Ba₂AlTaO₆ [#225] was studied in r2SCAN shifted to the HSE06 gap, where its refractive index in the long-wavelength limit equals 2.05, its optical dielectric constant equals 4.19, its refractive index n (λ = 589 nm) equals 2.09, its Abbe coefficient equals 39, its E_onset (direct absorption, α = 1/μm) equals 5.38 eV and its calculated E_onset − Eg equals 0.20 eV.